Calculated properties

zinc-blende ZnSe (F-43m) by PBEsol → mass per unit volume 5.371 g/cm3, average nearest-neighbor distance 2.438 Å, unit cell dimension a 5.631 Å, closest interatomic contact involving zinc 2.438 Å; vs measured: density = 5.263 g/cm³ (stilleite, cubic, 298 K, X-ray cell volume), a = 5.667 Å (zinc blende, 300 K)
ScGeBO5 (C2/c, No. 15) by r²SCAN → mass per unit volume 4.75 g/cm3, signed distance to the hull of all other phases (positive above) 61 meV/atom, atomisation energy per atom 6.20 eV atom⁻¹
Yb8Si11 (Imm2, No. 44) by r²SCAN+rVV10 → mass per unit volume 7.35 g/cm3, signed distance to the hull of all other phases (positive above) 5 meV/atom, atomisation energy per atom 4.41 eV atom⁻¹, electronic density of states at the Fermi level N(EF) 0.80 per eV per atom
NaNbN2 (R-3m) by r²SCAN+rVV10 → mass per unit volume 5.06 g/cm3, atomisation energy per atom 5.41 eV atom⁻¹
silver vanadium phosphorus oxide (C2/m, No. 12) by r²SCAN → mass per unit volume 5.36 g/cm3, signed distance to the hull of all other phases (positive above) -13 meV/atom, atomisation energy per atom 4.90 eV atom⁻¹
CsRuSe2 (Fddd, No. 70) by r²SCAN → mass per unit volume 5.00 g/cm3, signed distance to the hull of all other phases (positive above) 47 meV/atom, atomisation energy per atom 3.74 eV atom⁻¹
NiPdBi2 (P-3m1) by r²SCAN → mass per unit volume 11.56 g/cm3, atomisation energy per atom 3.46 eV atom⁻¹, electronic density of states at the Fermi level N(EF) 0.57 per eV per atom
LaYCu4 (P6/mmm, No. 191) by r²SCAN → mass per unit volume 6.88 g/cm3, atomisation energy per atom 4.15 eV atom⁻¹, electronic density of states at the Fermi level N(EF) 0.54 per eV per atom
Sr6PdCd2 (P-62m, No. 189) by PBEsol → mass per unit volume 4.38 g/cm3, electronic density of states at the Fermi level N(EF) 0.84 per eV per atom
Cs3LiAg2Te3 (Cmcm, No. 63) by r²SCAN+rVV10 → mass per unit volume 5.05 g/cm3, signed distance to the hull of all other phases (positive above) 18 meV/atom, atomisation energy per atom 2.90 eV atom⁻¹
LiSrN (P42/mmc) by r²SCAN+rVV10 → mass per unit volume 3.37 g/cm3, signed distance to the hull of all other phases (positive above) -16 meV/atom, atomisation energy per atom 3.43 eV atom⁻¹
LaRuCH2 (P4/mmm) by r²SCAN+rVV10 → mass per unit volume 7.32 g/cm3, atomisation energy per atom 5.04 eV atom⁻¹, electronic density of states at the Fermi level N(EF) 0.308 per eV per atom